Calculated properties

r2SCAN+rVV10 gives Li₃Ir₃In₂ in P4̄m2, tetragonal a D_calc of 11.59 g/cc, an energy relative to the most stable decomposition products of 120 meV atom⁻¹, a cohesive energy of the solid of 4.31 eV/atom and a density of states at the Fermi energy of 0.33 per eV per atom.